LDA run on GaPdO₂ (space group #194) finished: electronic density of states near the Fermi level (within about 0.4 eV) = 0.185 states/eV per atom
r²SCAN+SOC run on C₁₅H₁₂BrClN₂O₃ (space group #9) finished: SOC-induced valence-band spin splitting = 3 meV, conduction-band spin splitting = 0.00 meV
HSE06 run on TaCoSrO₅ (space group #15) finished: calculated bandgap energy = 2.90 eV
LDA run on RbSiO (space group #139) finished: formation enthalpy = -1.08 eV atom⁻¹
r2SCAN run on MgNiAl3 (space group Pnma) finished: real dielectric function ε_1(633 nm) = -11, ε_2 at 633 nm = 29
r2SCAN run on Ir₄MoTi₅ (space group #123) finished: Drude plasma energy ħΩ_p = 4.28 eV, Fermi velocity v_F (rms) = 3.54 ×10⁵ m/s, ρλ = 10.2 ×10⁻¹⁶ Ω m², lowest plasma frequency ω_p = 2.12 eV, maximum plasma energy ħω_p = 5.03 eV, figure of merit ρλ along the optimal transport axis = 7.44 ×10⁻¹⁶ Ω m²
r2SCAN run on HgAuTi₄C₂ (space group #187) finished: crystallographic density D_x = 8.887 g/cc, average nearest-neighbor distance ⟨d_NN⟩ = 2.320 Å, a = 3.093 Å, c = 13.83 Å, average distance from the Ti site to its 3 nearest neighbors = 2.124 Å
r²SCAN+rVV10 run on amorphous Si50Al25Ti25 oxide (remark: a learned potential made the glass) finished: clamped-ion relative permittivity = 2.83, static dielectric constant (electronic + ionic) = 6.97
HSE06 run on ordered Hg₀.₅Zn₀.₅Se₀.₅S₀.₅ (space group #9), uniaxial strain ε = -2.4% along [010] finished: a = 8.230 Å, b-axis length = 8.032 Å, c = 7.110 Å, crystallographic density D_x = 6.490 g/cc, average nearest-neighbor distance ⟨d_NN⟩ = 2.428 Å, min. Hg–1NN distance = 2.556 Å
r²SCAN+U run on MnCa₂SbO₆ (space group #2) finished: net magnetization = 0.40 T
PET-OMAD-S (machine-learned potential) run on ordered SrS₀.₅Se₀.₅ (space group #160) finished: formation enthalpy = -2.06 eV atom⁻¹
HSE06 run on ordered Cs₀.₅K₁.₅InCl₃ (space group #12) finished: calculated minimum direct band gap = 4.28 eV, calculated E_g (with SOC) = 4.23 eV
r2SCAN run on Ga₇Pd₃ (space group #229) finished: magnetic moment per atom = 0.00 μ_B/atom
r2SCAN run on DyI₃O₉ (space group #14) finished: atomic volume = 15.3 A^3/atom
r2SCAN run on GaAl3S6 (space group P1) finished: calculated minimum direct band gap = 2.92 eV
r2SCAN run on GaCuCa (space group #12) finished: ε_2 at 3 eV excluding the intraband (Drude) term = 9.0, ε_2 at 5 eV excluding the intraband (Drude) term = 5.4
r2SCAN run on ordered Sn₀.₁₂₅Ge₀.₈₇₅ (space group #215), point defect Liᵢ finished: binding energy (BE) of one additional Li atom = 0.00 eV, voltage on addition of one Li atom = 0.00 V, volume occupied by a single inserted Li atom = 14.1 Å3, M_tot(host cell + one Li atom) − M_tot(host cell) = 0.00 μ_B
r²SCAN+rVV10 run on La2YScBi4 (space group P2/m) finished: elastic constant C46 = 18.0 GPa
HSE06 run on YAgSe2 (space group P212121), N on Se's site, site 4a at 0.23 0.99 0.53 finished: acceptor level (-1/0) above E_v = 0.03 eV, acceptor level (-1/0) below E_c = 2.03 eV
r²SCAN+rVV10 run on hexagonal LaCu₂(101̄1)/tetragonal BiOCl(001) finished: shortest interatomic distance across the interface = 2.95 Å
r²SCAN+rVV10 run on ordered AgGaTe₁.₅Se₀.₅(111̄) surface (space group #5), outermost layer Se, subsurface AgGa, from the bulk band edges finished: conduction band minimum below the vacuum level = 4.49 eV
r2SCAN run on Cu2NiAl (space group P4/mmm) finished: compression modulus = 169 GPa
r²SCAN+rVV10 run on InTe (space group #187) finished: rms displacement of In along c at 298 K = 0.158 Å, rms vibrational amplitude of indium in a direction perpendicular to c at 298 K = 0.144 Å, rms displacement of Te along c at 298 K = 0.163 Å, rms vibrational amplitude of tellurium in a direction perpendicular to c at 298 K = 0.131 Å
PBEsol run on Mo₆TiS₈ (space group #148) (remark: the magnetic order is undecided) finished: largest atomic magnetic moment = 0.58 μ_B, net magnetization = 0.02 T, spin polarization ratio at the Fermi energy (absolute value) = 34 %, energy by which FM order is favored over the best competing order = 0.0 meV per magnetic atom
r2SCAN run on Y3Ga2 (space group I4/mcm) finished: fractional change in magnetic moment per fractional change in volume = 0.71, bulk modulus under hydrostatic loading = 64.0 GPa
SevenNet-0 (machine-learned potential) run on SrSbBiO6 (space group P312) finished: compression modulus = 78 GPa
r²SCAN, from the elastic constants run on CuHg2AlTe4 (space group Pmn21) finished: longitudinal elastic wave velocity of the polycrystalline aggregate = 3.27 km/s, v_t (polycrystal) = 1.67 km/s, Θ_D (elastic) = 176 K
HSE06 run on LiAgB2Se4 (space group I-4), on the lattice of LiAgB2S4 finished: lowest ω_opt(Γ) (< 0 if imaginary) = 39.80 cm^-1
r²SCAN+U+rVV10 run on PdMnO₄ (space group #12), temp. 300 K finished: frequency below which phonons contribute 50% of κ_L in 100 nm grains = 163 cm^-1, frequency below which phonons contribute 90% of κ_L in 100 nm grains = 313 cm^-1
r²SCAN+rVV10 run on PdBaP₂ (space group #38) finished: Drude plasma energy ħΩ_p = 3.32 eV, Fermi velocity v_F (rms) = 4.53 ×10⁵ m/s, ρλ = 22.0 ×10⁻¹⁶ Ω m², lowest plasma frequency ω_p = 1.74 eV, maximum plasma energy ħω_p = 3.90 eV, figure of merit ρλ along the optimal transport axis = 16.3 ×10⁻¹⁶ Ω m²
r²SCAN with HSE06 band edges run on ferroelectric LiNbO3 (space group R3c), Co on Li's site (remark: further charges may be stable) finished: donor level (0/+1) above E_v = 3.86 eV, donor level (0/+1) below E_c = 1.17 eV
r²SCAN+U run on β-NiC₂O₄ finished: G = 48 GPa, modulus of elasticity in tension = 116 GPa